DFT results

Mg14CrSn (space group Amm2)
functional: r2SCAN meta-GGA
Cr 3d partial density of states at the Fermi level per eV per Cr atom: 0.40
Sn 5s partial density of states at the Fermi level per eV per Sn atom: 0.063
Sn 5p partial density of states at the Fermi level per eV per Sn atom: 0.44

Ti4GaC2 (space group Pmma, #51)
functional: r2SCAN meta-GGA
magnetic moment: 0.00 Bohr magnetons per atom

RbZn2SbH2 (space group Cmcm)
functional: r2SCAN+SOC
spin splitting ΔE_VB: 0.00 meV
valence-band linear Rashba/Dresselhaus spin-splitting coefficient: 0.00 eV Å
spin-splitting energy ΔE (CB): 0.00 meV
spin-splitting coefficient α_CB: 0.00 eV Å

R-3 La4Ti3O12(10-14) on Pm-3m SrTiO3(100)
functional: r2SCAN+rVV10
work of interfacial separation: 1.60 J/m2
shortest distance across the interface: 1.86 angstrom
interface dipole potential step ΔV: -1.21 eV

Cs3AuSi4 (space group Pmmn, #59)
functional: r2SCAN meta-GGA
theoretical band gap: 1.02 eV

Sn5TeS4 (space group C2/m, #12)
functional: r2SCAN+rVV10
g(E_F): 0.003 per eV per atom

La2In5Ga (space group Amm2, #38)
functional: r2SCAN meta-GGA
optical absorption per unit volume of a small spherical particle in water between 400 and 700 nm: 16 μm²/μm³
optical absorption per unit volume of a small spherical particle in water between 700 and 1350 nm: 3.0 μm²/μm³

FrAuCl3 (space group I4/mmm, #139)
functional: r2SCAN+rVV10
mean atoms-in-molecules (AIM) charge on Fr: 0.89 e
mean atoms-in-molecules (AIM) charge on Au: 0.62 e
mean atoms-in-molecules (AIM) charge on Cl: -0.51 e

Mg8NiGa2 (space group C2/m)
functional: r2SCAN meta-GGA
occupation n_3d per Ni atom: 9.2
centre of gravity of the occupied Ni 3d states with respect to the Fermi energy: -1.60 eV
occupation n_4s per Ga atom: 1.7
centre of gravity of the occupied Ga 4s states with respect to the Fermi energy: -6.41 eV
occupation n_4p per Ga atom: 3.9
centre of gravity of the occupied Ga 4p states with respect to the Fermi energy: -2.44 eV

Sc3CuAl3Si2 (space group P-62m, #189)
functional: r2SCAN meta-GGA
V_zz at the Si nucleus: -2.55 ×10²¹ V/m²
asymmetry parameter η of the Si EFG tensor: 0.00

Tl2UCl5F (space group Cm, #8)
functional: r2SCAN+rVV10
mean atomic volume: 28.0 Å^3/atom

GaNbO4 (space group C2/m, #12), at 600 K
functional: r2SCAN meta-GGA
3rd-order/2nd-order force ratio in percent for thermal displacements with classical statistics: 18
100 × τ_4ph⁻¹/τ_total⁻¹ for heat-carrying modes: 11
tunnelling contribution as a percentage of thermal conductivity: 17

La5Ni2Al3 (space group Cmcm, #63)
functional: r2SCAN meta-GGA
width of the photon-energy range with hyperbolic dispersion: 0.00 eV
avg. Im ε_inter for λ from 800 to 2500 nm: 43

Mg4CdTe5 (space group P3m1, #156)
functional: r2SCAN+rVV10 and r2SCAN
effective longitudinal optical phonon frequency: 31 meV

beta-TiBr3
functional: r2SCAN+U+rVV10
remark: without LO-TO splitting
ω_max(Γ): 291 cm^-1

Ni2Al2O5 (space group P21/m)
functional: r2SCAN+U
E_form: -2.41 eV atom⁻¹

Ba2ZnSbP (space group P21/m, #11)
functional: r2SCAN+rVV10
E_form: -1.09 eV atom⁻¹

Y3O2N (space group Pnma, #62)
functional: r2SCAN meta-GGA
reflectivity at 450 nm: 64 %
reflectivity at 550 nm: 85 %
reflectivity at 633 nm: 90 %
reflectivity at 650 nm: 91 %

Ba2CaSeO6 (space group Fm-3m), (110) surface, 11.5 Å film
functional: MVS
valence band maximum below the vacuum level: 5.18 eV

Ra2LuNbO6 (space group Fm-3m, #225)
functional: r2SCAN meta-GGA
theoretical minimum direct energy gap: 3.53 eV
theoretical fundamental gap including spin–orbit effects: 3.35 eV

Ti2PdAl3 (space group P63/mmc, #194)
functional: r2SCAN meta-GGA
g(E_F): 0.52 per eV per atom

Pt7InSb2 (space group I4/mmm, #139)
functional: r2SCAN meta-GGA
optical absorption per unit volume of a small spherical particle in water between 400 and 700 nm: 16 μm²/μm³
optical absorption per unit volume of a small spherical particle in water between 700 and 1350 nm: 3.8 μm²/μm³

Zr3Sc3Ru2Pt4 (space group I4/mmm)
functional: DFT (PBEsol)
lowest optical-branch frequency at the BZ center (negative for an imaginary mode): 25.26 cm^-1

Ni2ZnAl (space group Fm-3m, #225)
functional: r2SCAN meta-GGA
mean atomic volume: 11.7 Å^3/atom